Simulation summary

Q: What does PBEsol give for NaIrH3 [Pm-3m]?
A: The resistivity of a square wire of width 8 nm at 300 K is 4.1 micro-ohm cm.

Task: estimate the PBEsol result for CoBe₃Zn₂ [R-3m, rhombohedral].
Answer: resistivity of a square wire of width 8 nm at 300 K 18.5 micro-ohm cm